DFT results

Formula, Space group, Method, Result
TiRu3Al2, P4/mmm, DFT-r2SCAN, main component V_zz of the EFG tensor at Ti -0.23 ×10²¹ V/m²; EFG asymmetry parameter η at the Ti site 0.00; size of the Ti NMR quadrupolar coupling C_Q 1.37 MHz; highest zero-field quadrupole resonance frequency of the Ti nuclei 0.293 MHz; main component V_zz of the EFG tensor at Al -0.33 ×10²¹ V/m²; EFG asymmetry parameter η at the Al site 0.00
MnNbSe4, P2/m, r2SCAN+rVV10, main component V_zz of the EFG tensor at Mn 2.08 ×10²¹ V/m²; EFG asymmetry parameter η at the Mn site 0.25; size of the Mn NMR quadrupolar coupling C_Q 16.6 MHz; highest zero-field quadrupole resonance frequency of the Mn nuclei 4.92 MHz; main component V_zz of the EFG tensor at Nb 5.53 ×10²¹ V/m²; EFG asymmetry parameter η at the Nb site 0.40